Compound  Symmetry  Theory  Remark  Result
BiLi4RbCsSb  Pmm2  SevenNet-l3i5+D3(BJ) (machine-learned potential)  doubtful: it relaxed to a cell whose proportions differ from the given one's by over 8%  volume of the conventional unit cell 239.8 Å³; number of formula units Z 1
cristobalite-type germanium(IV) oxide  P41212  DFT (PBEsol)  doubtful  volume of the conventional unit cell (Z = 4) 178.3 Å³
Mg12Pr  I4/mmm  DFT (r2SCAN)  -  volume of the conventional unit cell 623.2 Å³; number of atoms in the cell 26
GeBiSbS4  R3m  rev-vdW-DF2  -  volume of the conventional unit cell (hexagonal axes, Z = 3) 497.8 Å³; volume per atom 23.71 Å³
AlZr2  I4/mcm  MACE-MPA-0 (machine-learned potential)  -  volume of the conventional unit cell (12 atoms) 251.4 Å³
NiLu  Pnma  DFT (PBEsol)  -  volume of the conventional unit cell 143.5 Å³; number of formula units Z 4
TaZr5Ge4  P4/m  SevenNet-l3i5 (machine-learned potential)  -  volume of the conventional unit cell 192.6 Å³; number of formula units Z 1
TaTiNbW4Cr  Cm  r2SCAN+rVV10  -  volume of the conventional unit cell 251.6 Å³; number of atoms in the cell 16
Nb5Fe2Al13  I4/m  DFT (PBEsol)  -  volume of the conventional unit cell 613.6 Å³; number of atoms in the cell 40
Rb3Fe5O9  P-3m1  r2SCAN+U  -  volume of the conventional unit cell 222.9 Å³; number of atoms in the cell 17
CSe2 (carbon diselenide)  P42/mnm  rVV10  -  volume of the conventional unit cell 176.3 Å³; number of formula units Z 2
CuBiF6  P21/c  DFT (r2SCAN)  -  volume of the conventional unit cell 243.5 Å³; number of atoms in the cell 16
CoAlMn2C4  C2  DFT (r2SCAN)  doubtful  volume of the conventional unit cell (Z = 2) 169.6 Å³
Ga3InAs2P2  Amm2  AM05  -  volume of the conventional unit cell 371.1 Å³; number of formula units Z 2
Mo3WS8  Imm2  GFN1-xTB (tight binding)  doubtful: it relaxed to a cell whose proportions differ from the given one's by over 8%  volume of the conventional unit cell (24 atoms) 421.7 Å³
Rh2ZnAl  Fm-3m  hybrid DFT (HSE06)  -  volume of the conventional unit cell 210.8 Å³; number of formula units Z 4
perovskite potassium metatantalate  -  DFT (r2SCAN)  -  volume of the conventional unit cell (5 atoms) 63.55 Å³; volume per atom 12.71 Å³
MnFe5Ni6  P4/mmm  MACE-MPA-0 (machine-learned potential)  -  volume of the conventional unit cell (Z = 1) 137.2 Å³; volume per atom 11.44 Å³
LiFeO2 (lithium iron dioxide)  R3m  MACE-MPA-0 (machine-learned potential)  not the ground state  volume of the conventional unit cell (hexagonal axes, 12 atoms) 120.6 Å³; volume per atom 10.05 Å³
CsCdAlCl6  P312  r2SCAN+rVV10  -  volume of the conventional unit cell 277.7 Å³; number of atoms in the cell 9
GaAlIn2Te4  Cm  DFT (r2SCAN)  -  volume of the conventional unit cell 520.5 Å³; number of formula units Z 2
MoW3  P-1  PW91  -  volume of the conventional unit cell (8 atoms) 129.0 Å³; volume per atom 16.12 Å³
NiCu2  Cmcm  PET-OMat-S (machine-learned potential)  -  volume of the conventional unit cell (Z = 4) 136.8 Å³; volume per atom 11.40 Å³
Zn8S6TeSe  Pm  Stillinger-Weber (force field)  -  volume of the conventional unit cell 341.9 Å³; number of formula units Z 1
BeCN2  Cc  r2SCAN+rVV10  -  volume of the conventional unit cell (Z = 4) 143.2 Å³
Hf2YKO6  Amm2  DFT (PBEsol)  -  volume of the conventional unit cell 275.2 Å³; number of formula units Z 2
Al2Hg2MgCa  C2/m  DFT (r2SCAN)  -  volume of the conventional unit cell 261.7 Å³; number of formula units Z 2
YLiRb2Cl6  Fm-3m  DFT-LDA  -  volume of the conventional unit cell (Z = 4) 1005 Å³
RhSrNaF6  P312  HISS  -  volume of the conventional unit cell 136.1 Å³; number of formula units Z 1; volume per atom 15.12 Å³
Hg3ZnTe4  Amm2  PET-OMat-S (machine-learned potential)  -  volume of the conventional unit cell 560.3 Å³; number of formula units Z 2; volume per atom 35.02 Å³
TlAsS2  R-3  hybrid DFT (HSE06)  -  volume of the conventional unit cell (hexagonal axes, Z = 18) 2223 Å³
Ta4FePt  P4/mcc  EAM (force field)  -  volume of the conventional unit cell 200.2 Å³; number of formula units Z 2; volume per atom 16.68 Å³